First-principles data

Formula	Space group	Case	Method	N(E) within ~0.2 eV of E_F [states/eV per atom]	Mean Fermi velocity ⟨v_F⟩ [10⁵ m/s]	Drude plasma energy ħω_p averaged over directions [eV]	ρ_0λ averaged over transport directions [10⁻¹⁶ Ω m²]
AlPtY₂	Amm2	same cell size and shape as La₂PtAl	r2SCAN	0.930	3.283	3.494	15.93